DFT results

Calculations on C on O's site next to Zr on Si's site in alpha-quartz SiO2 (P3221) with DFT-r2SCAN (remark: the host may rearrange around C_O–Zr_Si(+1)) yield a charge-state transition level (+/0) referenced to the VBM of 2.24 eV.